According to r2SCAN+rVV10, Nb<sub>2</sub>PdSe<sub>2</sub>S<sub>4</sub> (space group C2/m) (absolute temperature 600 K) has a median speed (heat carriers along the worst direction) of 1.3 km/s and a median lifetime (heat carriers along the worst direction) of 36 ps.